DFT results

crystal	symmetry	method	result
CrCo₂Os	Cmcm, no. 63	r2SCAN meta-GGA	zz component of the Cr electric-field-gradient tensor in its principal axis system -0.94 ×10²¹ V/m²; chromium electric field gradient (EFG) asymmetry parameter 0.80; magnitude of the Cr quadrupole coupling constant 3.43 MHz; highest zero-field quadrupole resonance frequency of the Cr nuclei 1.89 MHz; zz component of the Co electric-field-gradient tensor in its principal axis system 1.13 ×10²¹ V/m²; cobalt electric field gradient (EFG) asymmetry parameter 0.56
CdZr₄(PO₄)₆	R-3, no. 148	r2SCAN meta-GGA	zz component of the Cd electric-field-gradient tensor in its principal axis system -7.96 ×10²¹ V/m²; cadmium electric field gradient (EFG) asymmetry parameter 0.00; zz component of the P electric-field-gradient tensor in its principal axis system -1.44 ×10²¹ V/m²; phosphorus electric field gradient (EFG) asymmetry parameter 0.67